According to DFT-HSE06, H_{i} in a-ZrSiO4 (remark: this method failed its lab check; a learned potential made the glass) has a standard deviation of the (+1/-1) charge transition level above the VBM across sites of 0.12 eV.
According to DFT-HSE06, Cl_{i} in a-TeO2 (remark: this method failed its lab check; a learned potential made the glass; the carrier often lies away from the defect) has a standard deviation of the (+1/0) charge transition level above the VBM across sites of 0.40 eV and a standard deviation of the (+1/-1) charge transition level above the VBM across sites of 0.16 eV.
According to DFT-HSE06, V_{O} in a-Al2HfO5 (remark: this method failed its lab check; a learned potential made the glass) has a standard deviation of the (+2/+1) charge transition level above the VBM across sites of 0.51 eV, a standard deviation of the (+1/0) charge transition level above the VBM across sites of 0.37 eV, a standard deviation of the (0/-1) charge transition level above the VBM across sites of 0.31 eV, a standard deviation of the (-1/-2) charge transition level above the VBM across sites of 0.34 eV, a standard deviation of the (+2/0) charge transition level above the VBM across sites of 0.36 eV and a standard deviation of the (0/-2) charge transition level above the VBM across sites of 0.24 eV.
According to DFT-HSE06, S_{N} in a-SiN1.333 (remark: this method failed its lab check in oxides; a learned potential made the glass) has a standard deviation of the (0/-1) charge transition level above the VBM across sites of 0.66 eV and a standard deviation of the (+1/-1) charge transition level above the VBM across sites of 0.47 eV.